formula & space group & case & method & remark & result \\
\hline
Bi3GaAl2Cs3H3 & No. 146 & - & GW (G0W0@HSE06) & - & computed band gap 1.09 eV \\
rock-salt GdSb(100) on a β-Ag2MoO4(110) substrate & - & - & r2SCAN+rVV10 with HSE06 band edges & this method failed a lab check: a barrier's change between two metals on one substrate; 4f levels left out & n-SBH 1.81 eV; p-SBH 1.69 eV \\
lanthanum tantalate & No. 14 & temperature: 300 & r²SCAN & - & c-axis lattice thermal conductivity at 300 K from the Boltzmann transport equation with r2SCAN 3.18 W/m·K \\
AgPtHf & No. 107 & - & r²SCAN & - & electronic DOS in a window of about ±0.2 eV centered on the Fermi energy 0.316 states/eV per atom; mean carrier speed at the Fermi energy 6.131 10⁵ m/s; VRH shear modulus G 65.03 GPa; Hill Young's modulus EH 172.2 GPa; C11 221.4 GPa; C12 167.0 GPa \\